{"formula": "CuB2O4 (copper(II) metaborate)", "sg": "I4_1/amd", "xc": "r2SCAN+U", "maximum on-site magnetic moment [μ_B]": 0.70, "Js [T]": 0.00, "energy gain of the FM state over the most stable alternative spin configuration [meV per magnetic atom]": -55}
{"formula": "Fe2AlVO6", "sg": "P1", "xc": "r2SCAN+U", "remark": "the magnetic order is undecided", "maximum on-site magnetic moment [μ_B]": 3.85, "Js [T]": 0.00}
{"formula": "SrV3NSe4", "sg": "P2/m", "xc": "DFT-HSE06", "remark": "the magnetic order is undecided", "maximum on-site magnetic moment [μ_B]": 1.87, "Js [T]": 0.12}
{"formula": "Ni3(BO3)2", "sg": "Pnnm", "xc": "DFT-HSE06", "maximum on-site magnetic moment [μ_B]": 1.73, "Js [T]": 0.00, "energy gain of the FM state over the most stable alternative spin configuration [meV per magnetic atom]": -4}
{"formula": "Co2GaB", "sg": "C2/m", "xc": "DFT-r2SCAN", "maximum on-site magnetic moment [μ_B]": 1.04, "Js [T]": 0.00, "absolute spin polarisation at the Fermi level [%]": 0.00, "energy gain of the FM state over the most stable alternative spin configuration [meV per magnetic atom]": -23}
{"formula": "CaLa4N4", "sg": "I4/m", "xc": "DFT-r2SCAN", "remark": "the magnetic order is undecided", "maximum on-site magnetic moment [μ_B]": 0.05, "Js [T]": 0.06, "absolute spin polarisation at the Fermi level [%]": 4}
{"formula": "ilmenite iron titanium trioxide", "xc": "DFT-r2SCAN", "maximum on-site magnetic moment [μ_B]": 3.51, "Js [T]": 0.91, "energy gain of the FM state over the most stable alternative spin configuration [meV per magnetic atom]": 24, "measured": "ordered moment = 4 μB (for Fe, approximate, neutron diffraction)"}
{"formula": "La3AlSn3", "sg": "C2/m", "xc": "DFT-r2SCAN", "maximum on-site magnetic moment [μ_B]": 0.13, "Js [T]": 0.03, "absolute spin polarisation at the Fermi level [%]": 3}
{"formula": "MnPt7Ge2", "sg": "I4/mmm", "xc": "DFT-r2SCAN", "maximum on-site magnetic moment [μ_B]": 4.17, "Js [T]": 0.00, "absolute spin polarisation at the Fermi level [%]": 0.00, "energy gain of the FM state over the most stable alternative spin configuration [meV per magnetic atom]": -9}
{"formula": "Ag2WMoO6", "sg": "Fm-3m", "xc": "DFT-r2SCAN", "maximum on-site magnetic moment [μ_B]": 0.19, "Js [T]": 0.04, "absolute spin polarisation at the Fermi level [%]": 15}
{"formula": "Gd2Zr2O7", "sg": "Fd-3m", "xc": "DFT-HSE06", "maximum on-site magnetic moment [μ_B]": 6.87, "Js [T]": 0.00, "energy gain of the FM state over the most stable alternative spin configuration [meV per magnetic atom]": -1}
{"formula": "MnCo", "sg": "Pm-3m", "xc": "DFT-r2SCAN", "maximum on-site magnetic moment [μ_B]": 3.02, "absolute spin polarisation at the Fermi level [%]": 85, "energy gain of the FM state over the most stable alternative spin configuration [meV per magnetic atom]": 48}
{"formula": "NiAu2GeO4", "sg": "P2/m", "xc": "r2SCAN+U", "maximum on-site magnetic moment [μ_B]": 1.68, "Js [T]": 0.00, "energy gain of the FM state over the most stable alternative spin configuration [meV per magnetic atom]": -5}
{"formula": "Ta2FeOsAl2", "sg": "P4/mmm", "xc": "DFT-r2SCAN", "remark": "the magnetic order is undecided", "maximum on-site magnetic moment [μ_B]": 1.98, "Js [T]": 0.25, "absolute spin polarisation at the Fermi level [%]": 13, "energy gain of the FM state over the most stable alternative spin configuration [meV per magnetic atom]": 0.0}
{"formula": "Mn4GaGe3", "sg": "R3", "xc": "DFT-r2SCAN", "maximum on-site magnetic moment [μ_B]": 3.31, "Js [T]": 0.00, "absolute spin polarisation at the Fermi level [%]": 0.00, "energy gain of the FM state over the most stable alternative spin configuration [meV per magnetic atom]": -14.1}
{"formula": "MoTcBr7", "sg": "P-1", "xc": "r2SCAN+rVV10", "maximum on-site magnetic moment [μ_B]": 2.08, "Js [T]": 0.00, "energy gain of the FM state over the most stable alternative spin configuration [meV per magnetic atom]": -25}
{"formula": "Mn2FeGaAl2", "sg": "P4/mmm", "xc": "DFT-r2SCAN", "remark": "the magnetic order is undecided", "maximum on-site magnetic moment [μ_B]": 3.28, "Js [T]": 0.00, "absolute spin polarisation at the Fermi level [%]": 0.00, "energy gain of the FM state over the most stable alternative spin configuration [meV per magnetic atom]": -42}
{"formula": "CeNiTeO6", "sg": "P42nm", "xc": "r2SCAN+U", "maximum on-site magnetic moment [μ_B]": 1.73, "Js [T]": 0.00, "energy gain of the FM state over the most stable alternative spin configuration [meV per magnetic atom]": -3}
{"formula": "VOSe", "sg": "P21/m", "xc": "r2SCAN+rVV10", "remark": "the magnetic order is undecided", "maximum on-site magnetic moment [μ_B]": 1.11, "Js [T]": 0.00, "absolute spin polarisation at the Fermi level [%]": 0.00, "energy gain of the FM state over the most stable alternative spin configuration [meV per magnetic atom]": -2}
{"formula": "CuCo(SCN)4", "sg": "P2/m", "xc": "r2SCAN+rVV10", "remark": "the magnetic order is undecided", "maximum on-site magnetic moment [μ_B]": 0.94, "Js [T]": 0.10, "energy gain of the FM state over the most stable alternative spin configuration [meV per magnetic atom]": -2}
{"formula": "Ti7MnFe16Si8", "sg": "R3m", "xc": "DFT-r2SCAN", "maximum on-site magnetic moment [μ_B]": 2.72, "Js [T]": 0.10, "absolute spin polarisation at the Fermi level [%]": 100, "energy gain of the FM state over the most stable alternative spin configuration [meV per magnetic atom]": 18}
{"formula": "Ba4P", "sg": "Fdd2", "xc": "DFT-r2SCAN", "maximum on-site magnetic moment [μ_B]": 0.05, "Js [T]": 0.04, "absolute spin polarisation at the Fermi level [%]": 22}
{"formula": "MnFe2B", "sg": "Pnma", "xc": "DFT-PBEsol", "maximum on-site magnetic moment [μ_B]": 1.61, "Js [T]": 1.16, "absolute spin polarisation at the Fermi level [%]": 60, "energy gain of the FM state over the most stable alternative spin configuration [meV per magnetic atom]": 9}
{"formula": "Cu2Cd3O5", "sg": "C2/c", "xc": "r2SCAN+U", "remark": "the magnetic order is undecided", "maximum on-site magnetic moment [μ_B]": 0.66, "Js [T]": 0.19, "energy gain of the FM state over the most stable alternative spin configuration [meV per magnetic atom]": 0.0}